First-principles data

Calculations on VTaO5 (Pnma) with DFT-r2SCAN yield a tantalum electric field gradient (Vzz) of 2.88 ×10²¹ V/m², a Ta quadrupolar asymmetry parameter ηQ of 0.58, a Ta NQCC (absolute value) of 221 MHz, a max. NQR freq. (Ta) of 45.7 MHz, a vanadium electric field gradient (Vzz) of -0.81 ×10²¹ V/m² and a V quadrupolar asymmetry parameter ηQ of 0.47.
With DFT-r2SCAN, we obtain for Re2Ba6ON6 (R-3) (300 K) a median free path of the heat carriers of 23 nm, a median vg (heat carriers) of 1.9 km/s and a thermal-conductivity-weighted median phonon lifetime of 10 ps.
With TM, we obtain for YAg2CsCl6 (R-3) a formation energy per atom of -1.59 eV/atom.
With DFT-r2SCAN, we obtain for Y2SiP (Cmcm) an interband contribution to ε2 at 0.5 eV of 17, an interband contribution to ε2 at 0.75 eV of 13, an interband contribution to ε2 at 1 eV of 11, an interband contribution to ε2 at 1.25 eV of 12, an interband contribution to ε2 at 1.5 eV of 13 and an interband contribution to ε2 at 2 eV of 10.
With DFT-r2SCAN, we obtain for AlZn2AgSe4 (I-42m) (remark: signs depend on the cell's orientation) a piezoelectric strain constant d14 of -3.1 pC/N and a piezoelectric strain constant d36 of -0.4 pC/N.
With DFT-r2SCAN, we obtain for Ir2CoCr (Cmcm) a volume scaling exponent of the magnetic moment of 1.99 and a bulk modulus of elasticity of 231 GPa.
With r2SCAN with HSE06 band edges, we obtain for a substitutional Ni impurity at the Mg site in Mg3V2O8 (magnesium orthovanadate) (R-3m) (in the growth environment that most promotes this defect) a defect formation energy at the valence band maximum (q = +2) of -1.99 eV, a defect formation energy at the valence band maximum (q = -1) of 4.47 eV and a defect formation energy at the valence band maximum (q = -2) of 9.79 eV.
With r2SCAN+U, we obtain for the (110) surface plane of RuCoBa2O6 (C2/m) (terminated by half a layer of Co, with Ba beneath) an E_surf of 0.88 J m⁻².
With DFT-r2SCAN, we obtain for Zn3AuSc2 (Pmm2) an average Bader volume per Sc atom of 11.6 Å^3, an average Bader volume per Au atom of 25.5 Å^3 and an average Bader volume per Zn atom of 18.9 Å^3.
Calculations on RbAg4Cu3F12 (Im-3) with DFT-r2SCAN yield a magnetization M of 0.20 μB per atom.
With DFT-r2SCAN, we obtain for HfNbSi2 (Pmc21) a G of 102 GPa, a Young's modulus (Y) of 256 GPa, a Poisson ratio (ν) of 0.26, a mass density of 8.44 g cm⁻³, a bulk modulus of elasticity of 176 GPa and an A^U of 0.34.
With DFT-r2SCAN, we obtain for Ti4CSb2N (P-3m1) an elastic constant C11 of 219 GPa, an elastic constant C12 of 152 GPa, an elastic constant C13 of 93.5 GPa, an elastic constant C33 of 260 GPa, an elastic constant C44 of 99.8 GPa and an elastic constant C14 of 0.1 GPa.
Calculations on Al3PtSc3Ge2 (P-62m) with DFT-r2SCAN yield a partial DOS of Sc 3d states at EF per eV and Sc atom of 0.77, a partial DOS of Pt 5d states at EF per eV and Pt atom of 0.29, a partial DOS of Al 3p states at EF per eV and Al atom of 0.26, a partial DOS of Ge 4s states at EF per eV and Ge atom of 0.027 and a partial DOS of Ge 4p states at EF per eV and Ge atom of 0.13.
With r2SCAN+rVV10, we obtain for PuHIBr (R3m) an in-plane electron effective mass m*ab of 9.9 m0.
With MN12-SX, we obtain for Li2YScTe4 (P2/m) a calculated bandgap of 1.76 eV.
Calculations on ZnAg2ScF7 (Imm2) with DFT-PBEsol yield a lattice constant a of 7.420 Å, a lattice parameter b of 10.62 Å and a unit cell dimension c of 7.780 Å.
With optB88-vdW, we obtain for Ga4N2PAs (P3m1) (ordering with P3m1 symmetry, 30% of pairs unlike) (remark: doubtful: it includes the strain energy of another functional's geometry) a total energy with respect to the P3m1 configuration with 40% unlike-atom pairs of -8.921 meV/atom.
With DFT-r2SCAN, we obtain for the 119Sn Mössbauer parameters of Sn3Mg4Sr2Ge (P-4m2) an average Mössbauer isomer shift (IS) referenced to CaSnO3 or SnO2 of 1.93 mm/s.
Calculations on Er(0001) (P63/mmc) on top of GaSb(110) (F-43m) with r2SCAN+rVV10 (remark: this method failed a lab check: work of separation) yield a separation work of 2.15 J m⁻².
With r2SCAN+rVV10, we obtain for I-42d CuAlTe2(001) on P-1 Nb2Se9(001) a shortest interfacial contact distance of 2.42 Å and a potential step due to the interface dipole of 0.31 eV.
Calculations on Nb4Na2O11 (Cc) with DFT-r2SCAN yield an elastic constant C46 of -2.1 GPa.
With DFT-r2SCAN, we obtain for AlCuRuSc (Pmmm) a reflectance at 450 nm of 43 %, a reflectance at 550 nm of 49 %, a reflectance at 633 nm of 51 % and a reflectance at 650 nm of 50 %.
With DFT-HSE06, we obtain for Hg2Mg3Te5 (R3m) (at p = 4 GPa) a lowest zone-center optical phonon frequency (negative if imaginary) of 14.74 cm⁻¹.
With DFT-HSE06, we obtain for a substitutional Fe impurity at the Li site in Li5AlO4 (pentalithium aluminate) (Pbca) (Wyckoff position 8c at (0.17, 0.62, 0.61)) a trap level Et − Ev (2+/+) of 1.59 eV, a trap depth Ec − Et (2+/+) of 5.04 eV, a trap level Et − Ev (+/0) of 4.76 eV, a trap depth Ec − Et (+/0) of 1.87 eV, a trap level Et − Ev (0/−) of 6.28 eV and a trap depth Ec − Et (0/−) of 0.35 eV.
With DFT-r2SCAN, we obtain for Zn23Sc6Si (Fm-3m) a per-atom electron population of the occupied Sc(3d) states of 2.3, a Sc 3d-band center vs. EF (occupied states) of -1.73 eV, a per-atom electron population of the occupied Zn(3d) states of 10, a Zn 3d-band center vs. EF (occupied states) of -7.71 eV, a per-atom electron population of the occupied Si(3p) states of 3.4 and a Si 3p-band center vs. EF (occupied states) of -2.23 eV.
With G₀W₀@PBEsol, we obtain for Fe2CoRh (Fm-3m) an excited-electron lifetime at 2 eV from one-shot GW on top of PBEsol of 2.0 fs, a hot-electron inelastic scattering length at 2 eV by G0W0 starting from PBEsol of 1.6 nm, a hot-electron inelastic scattering length at 5 eV by G0W0 starting from PBEsol of 1.1 nm, a hole lifetime at 2 eV (G0W0 on PBEsol) of 4.9 fs, a PBEsol+G₀W₀ inelastic mean free path (IMFP) of 2 eV holes of 0.9 nm and an IMFP of majority-spin electrons relative to minority-spin electrons at 2 eV (single-shot GW, PBEsol orbitals) of 18.0.
Calculations on In2Ni (Fm-3m) ((001) biaxial strain, ε∥ = +2%, ε⊥ = 0) with DFT-PBEsol (remark: without LO-TO splitting) yield a maximum zone-center phonon frequency (no LO-TO splitting) of 165 cm⁻¹.
With DFT-r2SCAN, we obtain for Eu2SiS4 (P21/m) a mass density of 4.61 g cm⁻³, a formation energy ΔEcp relative to the most competing phases of -39 meV/atom and an E_coh of 4.75 eV/atom. When Eu2SiS4 (P21/m) is measured, the density is 4.561 g/cm³ (monoclinic, single crystal, calculated from X-ray cell).
Calculations on V7Ti6 (R-3m) with DFT-r2SCAN yield a formation energy per atom of 0.11 eV/atom.
Calculations on Y2Pt2In (P4/mbm) with PBEsol + spin-orbit coupling yield a phonon energy at 50% accumulation of the 77 K electrical resistivity of 8.7 meV.
Calculations on ZrTl3Br6 (P21/c) with r2SCAN+rVV10 yield an atomic volume of 33.2 Å³/atom.
With r2SCAN-L, we obtain for TiPt2S2Se4 (P3m1) (-1% biaxial strain in the (0001) plane) a DOS within ~0.2 eV of EF of 0.198 states/eV per atom.